DFT results

a film of tetragonal Zr3GeO8(001) on cubic Cs2SnCl6(100) was studied in r2SCAN+rVV10, where its interfacial work of separation equals 0.25 J/m2, its shortest interatomic distance across the interface equals 3.06 Å and its interface dipole barrier equals 1.48 eV. Within r2SCAN+rVV10, a film of cubic RuAl(110) on hexagonal BeO(11-20) (remark: this method failed a lab check: work of separation) is found to have an interfacial work of separation of 0.999 J/m2. a film of hexagonal Pm(0001) on tetragonal HfO2(101) was studied in r2SCAN+rVV10 (remark: this method failed a lab check: work of separation), where its interfacial work of separation equals 1.74 J/m2. a film of InSe(0001) (P-6m2) on monoclinic Zn3Mo2O9(001) was studied in r2SCAN+rVV10, where its interfacial work of separation equals 0.340 J/m2, its shortest interatomic distance across the interface equals 2.81 Å and its interface dipole barrier equals -0.618 eV. Within r2SCAN+rVV10, Im-3m Ta(110) on P63/mmc BaAgP(11-20), fit 2 (remark: this method failed a lab check: work of separation) is found to have an interfacial work of separation of 2.48 J/m2. Fm-3m Pt(111) on Fm-3m CeO2(111), fit 3 was studied in r2SCAN+rVV10 (remark: this method failed a lab check: work of separation), where its interfacial work of separation equals 1.59 J/m2. Fm-3m PbTe(110) on Pnma Sb2S3(100) was studied in r2SCAN+rVV10, where its interfacial work of separation equals 0.277 J/m2, its shortest interatomic distance across the interface equals 2.99 Å and its interface dipole barrier equals 0.00563 eV. a film of rhombohedral YOF(01-12) on orthorhombic Ca3SiO(110), fit 2 was studied in r2SCAN+rVV10, where its interfacial work of separation equals 0.823 J/m2, its shortest interatomic distance across the interface equals 2.19 Å and its interface dipole barrier equals -0.203 eV.